{"compound": "AlCTi2 MAX phase", "system": "+0.75% biaxial strain in the (0001) plane", "method": "PBE", "volume [Å³ per atom]": 14.1}
{"compound": "LiBaBi", "space_group": "Pnma", "method": "r2SCAN+rVV10", "calculated band gap [eV]": 0.78}
{"compound": "BaCl6Te", "space_group": "#148", "method": "r2SCAN+rVV10", "volume [Å³ per atom]": 30.5}
{"compound": "indium gallium selenide InGaSe2", "space_group": "#160", "system": "2D sheet, 2 layers", "method": "PET-MAD-S 1.6 (machine-learned potential)", "remark": "doubtful: it includes the strain energy of another functional's geometry", "cleavage energy [J/m²]": 0.07}